Calculated properties

The (110) facet of Ba₃LaAg₄ [P4/mmm, #123] (11.1 Å thick film) was studied in HISS, where its work function equals 2.41 eV.

The (10-10) facet of Zr₂Ga [P6₃/mmc, #194] (16.7 Å thick film) was studied in r2SCAN-L, where its work function equals 3.63 eV.

The (001) facet of Ta₂NiAs [P2₁/m, #11] (without spin polarization) was studied in DFT-PBEsol, where its work function equals 3.65 eV.

Within r2SCAN+rVV10, the (10-3) facet of Li₉RhPt₆Al₂₀ [C2/m, #12] is found to have a work function of 3.69 eV.